First-principles data

| Crystal | Space group | Case | Functional | Remark | Result |
|---|---|---|---|---|---|
| β-gallia | C2/m | S_O–Oᵢ | PBE0 | - | binding energy (positive if they attract) (S_O(0) + O_i(0) → S_O–O_i(0)) 1.44 eV; binding energy (positive if they attract) (S_O(0) + O_i(-2) → S_O–O_i(-2)) -0.19 eV |
| quartz (silicon dioxide) | P3₂21 | C_O–Mg_Si | DFT-r2SCAN | C_O–Mg_Si(+1) may not be converged | binding energy (positive if they attract) (C_O(+2) + Mg_Si(-1) → C_O–Mg_Si(+1)) 7.24 eV |
| InGaZnO4 | P2/m | Li on Zn's site next to interstitial F, an ordered alloy | PBE0 | Li_Zn–F_i(0) can rearrange into a lower defect; Li_Zn–F_i can rearrange into a lower defect; F_i can rearrange into a lower defect | binding energy (positive if they attract) (Li_Zn(0) + F_i(0) → Li_Zn–F_i(0)) 0.64 eV |